crystal & symmetry & system & method & remark & result & experimental value \\
\hline
Hf$_3$Ti$_7$Ga$_3$Sb$_3$ & P$\bar{6}$2m & - & r2SCAN & - & convex hull distance ΔE$_{hull}$ 45 meV atom⁻¹; crystal binding energy relative to isolated atoms 4.81 eV atom⁻¹; DOS(E$_F$) 0.52 per eV per atom; Sommerfeld parameter γ from the bare DOS at E$_F$ 19.5 mJ/(mol K²); ρ 8.17 g/cm3; formation energy per atom including spin-orbit coupling -0.557 eV atom⁻¹ & - \\
La$_4$IrPTe$_2$ & P2/m & - & r2SCAN+rVV10 & - & convex hull distance ΔE$_{hull}$ 35 meV atom⁻¹; crystal binding energy relative to isolated atoms 5.71 eV atom⁻¹; DOS(E$_F$) 0.74 per eV per atom; Sommerfeld parameter γ from the bare DOS at E$_F$ 13.92 mJ/(mol K²); ρ 7.02 g/cm3; formation energy per atom including spin-orbit coupling -1.568 eV atom⁻¹ & - \\
CoNi$_2$Zn & R$\bar{3}$m & - & PBEsol+DMFT & - & γ 53.32 mJ/(mol K²) & - \\
Ba3ZnO4 & R-3c & - & r2SCAN & - & constant-volume heat capacity (Cv, 50 K) 59.2 J/(mol K); constant-volume heat capacity (Cv, 100 K) 115.2 J/(mol K); constant-volume heat capacity (Cv, 200 K) 160.8 J/(mol K); constant-volume heat capacity (Cv, 298 K) 178.4 J/(mol K); constant-volume heat capacity (Cv, 600 K) 193.6 J/(mol K); constant-volume heat capacity (Cv, 1000 K) 197.6 J/(mol K) & - \\
CoCu$_3$Al$_4$ & P4/mmm & (1 1 0) slab, 4.1 Å film & PBEsol+DMFT & - & γ 16.992 mJ/(mol K²) & - \\
Sc$_2$RhPdAl$_4$ & Amm2 & - & r2SCAN & - & convex hull distance ΔE$_{hull}$ 36 meV atom⁻¹; crystal binding energy relative to isolated atoms 4.83 eV atom⁻¹; DOS(E$_F$) 0.57 per eV per atom; Sommerfeld parameter γ from the bare DOS at E$_F$ 10.64 mJ/(mol K²); ρ 4.93 g/cm3 & - \\
Pd5Pt2Au5 & C2/m & - & r2SCAN & - & convex hull distance ΔE$_{hull}$ 41 meV atom⁻¹; crystal binding energy relative to isolated atoms 4.13 eV atom⁻¹; DOS(E$_F$) 0.76 per eV per atom; Sommerfeld parameter γ from the bare DOS at E$_F$ 21.6 mJ/(mol K²); ρ 16.48 g/cm3; formation energy per atom including spin-orbit coupling -0.064 eV atom⁻¹ & - \\
BaPt$_3$In$_4$ & R$\bar{3}$m & - & r2SCAN & - & convex hull distance ΔE$_{hull}$ 104 meV atom⁻¹; crystal binding energy relative to isolated atoms 4.22 eV atom⁻¹; DOS(E$_F$) 0.44 per eV per atom; Sommerfeld parameter γ from the bare DOS at E$_F$ 8.24 mJ/(mol K²); ρ 9.74 g/cm3; formation energy per atom including spin-orbit coupling -0.599 eV atom⁻¹ & - \\
Sc$_3$IrGaAl$_2$Ge$_2$ & Amm2 & - & r2SCAN & - & convex hull distance ΔE$_{hull}$ 0.0 meV atom⁻¹; crystal binding energy relative to isolated atoms 5.04 eV atom⁻¹; DOS(E$_F$) 0.27 per eV per atom; Sommerfeld parameter γ from the bare DOS at E$_F$ 5.67 mJ/(mol K²); ρ 6.33 g/cm3; formation energy per atom including spin-orbit coupling -0.924 eV atom⁻¹ & - \\
Cu$_3$Si & Fm$\bar{3}$m & - & r2SCAN & - & convex hull distance ΔE$_{hull}$ 69 meV atom⁻¹; crystal binding energy relative to isolated atoms 4.09 eV atom⁻¹; DOS(E$_F$) 0.21 per eV per atom; Sommerfeld parameter γ from the bare DOS at E$_F$ 2.00 mJ/(mol K²); ρ 7.77 g/cm3 & - \\
Ta$_2$Ru$_2$IrCo$_3$ & C2/m & - & PBEsol+DMFT & - & γ 24.520 mJ/(mol K²) & - \\
TiO$_2$-doped Ta$_2$O$_5$ glass (23 mol% TiO$_2$) & - & - & r2SCAN+rVV10 & a learned potential made the glass & S$_{vib}$(300 K) 2.39 k_B per atom; zero-point energy per atom 72.2 meV atom⁻¹ & - \\
Rb$_2$AgCuBr$_4$Cl$_2$ & I4/mmm & - & r2SCAN+U+rVV10 & - & convex hull distance ΔE$_{hull}$ 22 meV atom⁻¹; DOS(E$_F$) 0.17 per eV per atom; Sommerfeld parameter γ from the bare DOS at E$_F$ 4.1 mJ/(mol K²); ρ 4.44 g/cm3 & - \\
Pd$_2$Ni & Immm & - & PBEsol+DMFT & - & γ 31.86 mJ/(mol K²) & - \\
rhombohedral GaF$_3$ & - & - & r2SCAN & - & constant-volume heat capacity (Cv, 50 K) 10.4 J/(mol K); constant-volume heat capacity (Cv, 100 K) 34.4 J/(mol K); constant-volume heat capacity (Cv, 200 K) 66.0 J/(mol K); constant-volume heat capacity (Cv, 298 K) 80.8 J/(mol K); constant-volume heat capacity (Cv, 600 K) 94.0 J/(mol K); constant-volume heat capacity (Cv, 1000 K) 97.6 J/(mol K) & heat capacity = 88.8 J/(mol K) \\
YNi$_2$P$_2$ & I4/mmm & - & r2SCAN & - & convex hull distance ΔE$_{hull}$ 0.0 meV atom⁻¹; crystal binding energy relative to isolated atoms 5.13 eV atom⁻¹; DOS(E$_F$) 0.30 per eV per atom; Sommerfeld parameter γ from the bare DOS at E$_F$ 3.55 mJ/(mol K²); ρ 6.40 g/cm3 & - \\